Simulation summary

CsNdTe2 [R-3m], at 300 K | r2SCAN+rVV10 | κ$_{ph}$: 2.0 W/(m K) | monoisotopic lattice thermal conductivity: 2.0 W/(m K) | lattice thermal conductivity κ$_L$ for 100 nm grains: 1.6 W/(m K) | lattice thermal diffusivity: 2.0 mm²/s | C$_V$/V: 0.99 MJ/(m³ K) | heat-capacity-weighted anharmonic linewidth-to-frequency ratio in percent: 1.7
Zn2Ge2As3P [C2], at 300 K | r²SCAN | lattice thermal conductivity κ$_L$ in the a direction: 19 W/(m K) | lattice thermal conductivity κ$_l$ in the b direction: 20 W/(m K) | lattice thermal conductivity κ$_l$ in the c direction: 19 W/(m K)
CrGa$_2$O$_6$V [#146], at a temperature of 300 K | r2SCAN+U | κ$_{ph}$: 9.3 W/(m K) | monoisotopic lattice thermal conductivity: 9.3 W/(m K) | lattice thermal conductivity κ$_L$ for 100 nm grains: 6.0 W/(m K) | lattice thermal diffusivity: 3.0 mm²/s | C$_V$/V: 3.11 MJ/(m³ K) | heat-capacity-weighted anharmonic linewidth-to-frequency ratio in percent: 1.9
MgSiSr [#62], at a temperature of 300 K | r²SCAN | lattice thermal conductivity κ$_L$ in the a direction: 3.6 W/(m K) | lattice thermal conductivity κ$_l$ in the b direction: 4.6 W/(m K) | lattice thermal conductivity κ$_l$ in the c direction: 2.8 W/(m K)
Sm2Ta2O7Cl2 [C2/m], at 300 K | r²SCAN | lattice thermal conductivity κ$_L$ in the a direction: 4.0 W/(m K) | lattice thermal conductivity κ$_l$ in the b direction: 9.2 W/(m K) | lattice thermal conductivity κ$_l$ in the c direction: 4.3 W/(m K)
CuF$_6$Ir [#2], at a temperature of 600 K | r²SCAN | κ$_{ph}$: 2.6 W/(m K) | monoisotopic lattice thermal conductivity: 2.6 W/(m K) | lattice thermal conductivity κ$_L$ for 100 nm grains: 2.3 W/(m K) | lattice thermal diffusivity: 0.80 mm²/s | C$_V$/V: 3.23 MJ/(m³ K) | heat-capacity-weighted anharmonic linewidth-to-frequency ratio in percent: 7.1
AsCa$_4$NSe [#107], at a temperature of 300 K | r²SCAN | κ$_{ph}$: 2.2 W/(m K) | monoisotopic lattice thermal conductivity: 2.2 W/(m K) | lattice thermal conductivity κ$_L$ for 100 nm grains: 1.7 W/(m K) | lattice thermal diffusivity: 1.4 mm²/s | C$_V$/V: 1.63 MJ/(m³ K) | heat-capacity-weighted anharmonic linewidth-to-frequency ratio in percent: 4.9
Rb2CoSe2 [Ibam], at 300 K | r2SCAN+rVV10 | κ$_{ph}$: 1.2 W/(m K) | monoisotopic lattice thermal conductivity: 1.2 W/(m K) | lattice thermal conductivity κ$_L$ for 100 nm grains: 0.95 W/(m K) | lattice thermal diffusivity: 0.89 mm²/s | C$_V$/V: 1.30 MJ/(m³ K) | heat-capacity-weighted anharmonic linewidth-to-frequency ratio in percent: 2.8
magnesium metaborate [#60], at a temperature of 300 K | r²SCAN | lattice thermal conductivity κ$_L$ in the a direction: 3.7 W/(m K) | lattice thermal conductivity κ$_l$ in the b direction: 12 W/(m K) | lattice thermal conductivity κ$_l$ in the c direction: 4.2 W/(m K)
Ag$_2$FeGaO$_4$ [#164], at a temperature of 600 K | r2SCAN+U | lattice thermal conductivity κ$_L$ in the a direction: 8.4 W/(m K) | lattice thermal conductivity κ$_l$ in the b direction: 8.4 W/(m K) | lattice thermal conductivity κ$_l$ in the c direction: 11 W/(m K)
Ba$_4$O$_{10}$PdTi$_2$ [#64], at a temperature of 600 K | r²SCAN | κ$_{ph}$: 1.2 W/(m K) | monoisotopic lattice thermal conductivity: 1.2 W/(m K) | lattice thermal conductivity κ$_L$ for 100 nm grains: 1.2 W/(m K) | lattice thermal diffusivity: 0.47 mm²/s | C$_V$/V: 2.62 MJ/(m³ K) | heat-capacity-weighted anharmonic linewidth-to-frequency ratio in percent: 6.8
Mn$_2$Na$_4$O$_5$ [#70], at a temperature of 600 K | r2SCAN+U | lattice thermal conductivity κ$_L$ in the a direction: 7.4 W/(m K) | lattice thermal conductivity κ$_l$ in the b direction: 2.5 W/(m K) | lattice thermal conductivity κ$_l$ in the c direction: 3.7 W/(m K)